Formula  Symmetry  Functional  Remark  Result
tetragonal ordered KBr₀.₅I₀.₅  P4/mmm, #123  PBEsol+D3  -  elastic tensor component C13 4.44 GPa; elastic tensor component C33 41.45 GPa; elastic tensor component C44 4.26 GPa; ν_H 0.293; polycrystalline longitudinal elastic wave velocity v_l 2.992 km/s; shear sound speed (polycrystalline) 1.619 km/s
LiTaF6  P42/mcm  HSE06 hybrid DFT  -  elastic tensor component C13 13.38 GPa; elastic tensor component C33 51.31 GPa; elastic tensor component C44 3.75 GPa; ν_H 0.389; polycrystalline longitudinal elastic wave velocity v_l 2.809 km/s; shear sound speed (polycrystalline) 1.197 km/s
rhombohedral Pb₂GeI₆  R-3m, #166  rev-vdW-DF2  -  elastic tensor component C13 9.12 GPa; elastic tensor component C33 20.06 GPa; elastic tensor component C44 6.84 GPa; ν_H 0.280
tetragonal ScHfIr₂  I4/mmm, #139  DFT (PBEsol)  -  elastic tensor component C13 172.9 GPa; elastic tensor component C33 288.5 GPa; elastic tensor component C44 85.26 GPa; ν_H 0.338; polycrystalline longitudinal elastic wave velocity v_l 4.457 km/s; shear sound speed (polycrystalline) 2.205 km/s
tetragonal BeCdSi₂As₄  I-4, #82  r2SCAN meta-GGA  -  elastic tensor component C13 54.72 GPa; elastic tensor component C33 118.4 GPa; elastic tensor component C44 59.03 GPa; ν_H 0.245; polycrystalline longitudinal elastic wave velocity v_l 5.440 km/s; shear sound speed (polycrystalline) 3.159 km/s
hexagonal YIn₃C₃  P6₃/mmc, #194  DFT (PBEsol)  -  elastic tensor component C13 57.24 GPa; elastic tensor component C33 188.9 GPa; elastic tensor component C44 75.65 GPa; ν_H 0.227; polycrystalline longitudinal elastic wave velocity v_l 5.754 km/s; shear sound speed (polycrystalline) 3.418 km/s
MnCo2Al3  P4/mmm  DFT (PBEsol)  -  elastic tensor component C13 132.2 GPa; elastic tensor component C33 222.3 GPa; elastic tensor component C44 150.6 GPa; maximum local spin moment 1.962 Bohr magnetons; ν_H 0.243; polycrystalline longitudinal elastic wave velocity v_l 7.279 km/s
rhombohedral GdCuAl₄Ge₂  R-3m, #166  DFT (PBEsol)  -  elastic tensor component C13 44.53 GPa; elastic tensor component C33 154.9 GPa; elastic tensor component C44 58.75 GPa; maximum local spin moment 6.959 Bohr magnetons; ν_H 0.232; polycrystalline longitudinal elastic wave velocity v_l 5.531 km/s
tetragonal Na₂SrSiO₄  I-42m, #121  SOGGA11  doubtful: it relaxed to a cell whose proportions differ from the given one's by over 8%  elastic tensor component C13 36.96 GPa; elastic tensor component C33 113.7 GPa; elastic tensor component C44 18.66 GPa; ν_H 0.321; polycrystalline longitudinal elastic wave velocity v_l 4.807 km/s; shear sound speed (polycrystalline) 2.467 km/s
tetragonal Rh₂ZnAl  P4/mmm, #123  HSE06 hybrid DFT  -  elastic tensor component C13 139.8 GPa; elastic tensor component C33 310.7 GPa; elastic tensor component C44 117.1 GPa; ν_H 0.276; polycrystalline longitudinal elastic wave velocity v_l 6.050 km/s; shear sound speed (polycrystalline) 3.368 km/s
trigonal Rb₃BrI₂  P-3m1, #164  BLYP  -  elastic tensor component C13 8.71 GPa; elastic tensor component C33 16.07 GPa; elastic tensor component C44 8.14 GPa; ν_H 0.284; polycrystalline longitudinal elastic wave velocity v_l 2.430 km/s; shear sound speed (polycrystalline) 1.334 km/s
Sc2IrAg  P4/mmm  DFT (PBEsol)  -  elastic tensor component C13 105.0 GPa; elastic tensor component C33 130.4 GPa; elastic tensor component C44 61.38 GPa; intraband plasma frequency ω_p (isotropic average) 4.601 eV; intraband plasma energy for polarisation parallel to the basal plane 4.246 eV; intraband plasma frequency ω_p (E ∥ c) 5.238 eV